monoclinic Sn6S2Se3Te (space group P2/m) by GGA-PBEsol -> enthalpy of formation -0.4 eV atom⁻¹
orthorhombic Rb3Pt2O4 (space group Cmcm) by r²SCAN -> enthalpy of formation -1.2 eV atom⁻¹
orthorhombic RbNaCdTe2 (space group Cccm) by GGA-PBEsol -> enthalpy of formation -0.8 eV atom⁻¹
monoclinic BaGe2O5 (barium digermanate) (space group P21/c) by r²SCANh -> enthalpy of formation -2.2 eV atom⁻¹